dimolybdenum trioxide(101̄7) slab in R3̄c, No. 167 by r²SCAN -> vacuum work function 4.12 eV
ScBiSb₂Se₆, point defect V_Sb⁰ (6-fold site) in a sheet, 20-atom host supercell by r2SCAN+rVV10 (remark: doubtful) -> vacuum work function 6.01 eV